Simulation summary

ZnInAlTe3Se in P1 | r2SCAN+rVV10 | elastic constant C11 54.9 GPa | elastic constant C12 32.0 GPa | elastic constant C13 26.4 GPa | elastic constant C22 52.9 GPa | elastic constant C23 26.2 GPa | elastic constant C33 52.1 GPa
Au2Ba3 in R-3c, No. 167 | r2SCAN meta-GGA | elastic constant C11 30.1 GPa | elastic constant C12 14.2 GPa | elastic constant C13 17.0 GPa | elastic constant C33 33.4 GPa | elastic constant C44 10.9 GPa | elastic constant C14 -1.4 GPa
LaFeSn in P4/nmm | r2SCAN meta-GGA | elastic constant C11 112 GPa | elastic constant C12 34.5 GPa | elastic constant C13 38.2 GPa | elastic constant C33 102 GPa | elastic constant C44 20.8 GPa | elastic constant C66 47.4 GPa
VTi2ScO6 in P1, No. 1 | r2SCAN+U | elastic constant C11 306 GPa | elastic constant C12 157 GPa | elastic constant C13 133 GPa | elastic constant C22 327 GPa | elastic constant C23 131 GPa | elastic constant C33 264 GPa
AuBaGe2 in Cmcm, No. 63 | r2SCAN meta-GGA | elastic constant C44 17.5 GPa | elastic constant C55 48.2 GPa | elastic constant C66 9.4 GPa
In2Zn2Rh3 in C2/m, No. 12 | r2SCAN meta-GGA | elastic constant C44 49.2 GPa | elastic constant C55 31.2 GPa | elastic constant C66 59.9 GPa | elastic constant C15 17.0 GPa | elastic constant C25 29.2 GPa | elastic constant C35 38.7 GPa
RhCrGaO6 in P42nm, No. 102 | r2SCAN meta-GGA | elastic constant C11 276 GPa | elastic constant C12 217 GPa | elastic constant C13 164 GPa | elastic constant C33 472 GPa | elastic constant C44 116 GPa | elastic constant C66 207 GPa
BiAgSBr2 in Cmcm, No. 63 | r2SCAN+rVV10 | elastic constant C11 64.3 GPa | elastic constant C12 32.9 GPa | elastic constant C13 33.2 GPa | elastic constant C22 49.1 GPa | elastic constant C23 33.1 GPa | elastic constant C33 101 GPa